Simulation summary

r²SCAN+rVV10 predicts that Ag(001) deposited on SnO2(101) (remark: this method failed a lab check: a work of adhesion's change between two substrates) has a reversible work per unit area to separate the interface into two free surfaces of 1.37 J m⁻², a work of adhesion (limited to the metal's work of cohesion) of 1.37 J m⁻² and a contact angle θ of 87 degrees.